Computed values

Calculations on CaSc3Zn4 (P4/mmm) with r2SCAN meta-GGA yield a cell volume of 157.2 Å³ and a number of atoms in the cell of 8.
With HSE06 hybrid DFT, we obtain for K<sub>2</sub>OsBr<sub>6</sub> (#12) a cell volume (Z = 2) of 586.8 Å³.
Calculations on Na<sub>2</sub>CuP (#63) with DFT (PBE) yield a cell volume of 319.4 Å³, a number of atoms in the cell of 16 and a volume per atom of 19.96 Å³.
With r2SCAN+rVV10, we obtain for BaTi<sub>2</sub>PdAs<sub>4</sub> (#2) a cell volume (Z = 4) of 678.4 Å³ and a volume per atom of 21.20 Å³.
With PET-MAD-S 1.6 (machine-learned potential), we obtain for GaAlP<sub>2</sub> (#25) a cell volume of 244.6 Å³ and a number of formula units Z of 3.
Calculations on Cd<sub>2</sub>Zn<sub>4</sub>S<sub>5</sub>Se (#156) with Stillinger-Weber (force field) yield a cell volume of 261.4 Å³ and a number of atoms in the cell of 12.
Calculations on CsLaNF (#160) with PBE+D3(BJ) yield a cell volume (hexagonal axes, 12 atoms) of 271.7 Å³.
With PET-OMAD-S (machine-learned potential), we obtain for GaAlInB<sub>5</sub>N<sub>8</sub> (#6) a cell volume (Z = 1) of 131.6 Å³.
With PBE+U, we obtain for Ca3TiMn2O9 (P-3m1) a cell volume of 344.4 Å³, a number of formula units Z of 2 and a volume per atom of 11.48 Å³.
With optB86b-vdW, we obtain for Ir<sub>2</sub>GeSb (#26) a cell volume of 140.8 Å³ and a number of formula units Z of 2.
With DFT (PBEsol), we obtain for Cd<sub>2</sub>Zn<sub>2</sub>S<sub>3</sub>Te (#156) a cell volume of 191.3 Å³ and a number of formula units Z of 1.
Calculations on Mg<sub>2</sub>In<sub>2</sub>S<sub>3</sub>Te<sub>2</sub> (#164) with r2SCAN+D3(BJ) yield a cell volume of 233.9 Å³, a number of formula units Z of 1 and a volume per atom of 25.99 Å³.
Calculations on Li<sub>3</sub>LaBi<sub>2</sub> (#164) with r2SCAN meta-GGA yield a cell volume (6 atoms) of 147.5 Å³.
Calculations on BiTe<sub>3</sub> (#160) with GFN1-xTB (tight binding) yield a cell volume (hexagonal axes) of 333.1 Å³, a number of formula units Z of 3 and a volume per atom of 27.76 Å³.
Calculations on Mn<sub>2</sub>AlSi (#107) with OFR2 yield a cell volume (Z = 2) of 101.2 Å³.
With GAM, we obtain for Cr<sub>2</sub>Ga (#139) a cell volume of 74.53 Å³, a number of formula units Z of 2 and a volume per atom of 12.42 Å³.
Calculations on Zr<sub>4</sub>N<sub>3</sub> (#166) with r2SCAN meta-GGA yield a cell volume (hexagonal axes, Z = 3) of 291.5 Å³ and a volume per atom of 13.88 Å³.
With rVV10, we obtain for In3Ga3S2Te4 (Cm) a cell volume (Z = 2) of 758.2 Å³ and a volume per atom of 31.59 Å³.
Calculations on Ti<sub>5</sub>Sn (#65) with GAM yield a cell volume (12 atoms) of 214.7 Å³ and a volume per atom of 17.90 Å³.
Calculations on scheelite-type ScVO<sub>4</sub> (#88) with r2SCAN meta-GGA yield a cell volume (24 atoms) of 249.8 Å³.
With r2SCAN meta-GGA, we obtain for HfTa<sub>2</sub>Sn<sub>3</sub> (#191) a cell volume of 430.9 Å³ and a number of atoms in the cell of 18.
With r2SCAN+rVV10, we obtain for HgCd<sub>4</sub>Ga<sub>2</sub>Se<sub>8</sub> (#119) a cell volume (Z = 2) of 809.1 Å³ and a volume per atom of 26.97 Å³.
With r2SCAN meta-GGA, we obtain for Ba<sub>3</sub>IrO<sub>6</sub> (#14) a cell volume (Z = 2) of 336.6 Å³.
With r2SCAN meta-GGA, we obtain for SnMoO<sub>4</sub> (#65) a cell volume (Z = 2) of 142.1 Å³.
Calculations on Mo<sub>6</sub>RuCo (#200) with r2SCAN meta-GGA yield a cell volume (Z = 1) of 119.1 Å³.
Calculations on PbSnTe<sub>2</sub> (#123) with r2SCAN+rVV10 yield a cell volume of 132.0 Å³ and a number of formula units Z of 1.
Calculations on SrMnF<sub>5</sub> (#71) with r2SCAN+U yield a cell volume of 226.4 Å³ and a number of formula units Z of 2.
Calculations on MoTiSe<sub>4</sub> (#65) with OFR2 yield a cell volume (Z = 2) of 259.1 Å³.
Calculations on GdAgPb (#194) with DFT (PBE) yield a cell volume of 153.3 Å³ and a number of formula units Z of 2.
With r2SCAN meta-GGA, we obtain for Cr<sub>3</sub>OsO<sub>6</sub>(OH)<sub>2</sub> (#12) a cell volume of 251.2 Å³ and a number of atoms in the cell of 28.
Calculations on BaAl<sub>2</sub>TiO<sub>6</sub> (#121) with DFT (PBEsol) yield a cell volume (Z = 2) of 211.2 Å³ and a volume per atom of 10.56 Å³.
Calculations on BaMn<sub>3</sub>Sn<sub>4</sub>O<sub>12</sub> (#204) with PBE+U yield a cell volume of 508.8 Å³, a number of atoms in the cell of 40 and a volume per atom of 12.72 Å³.